Calculated properties

With LDA, we obtain for PdPtFeMn in Imm2, #44 (on the lattice of MnFePtNi) a net spin moment of 0.00 μB per atom.
Calculations on V4GeC2S in P-6m2, #187 with r2SCAN yield a net spin moment of 0.00 μB per atom.
Calculations on NiCuRb2Cl6 in P-3m1, #164 with revTPSS yield a net spin moment of 0.30 μB per atom.
With r2SCAN+U, we obtain for MnUF6·3H2O in C2/c a net spin moment of 0.41 μB per atom.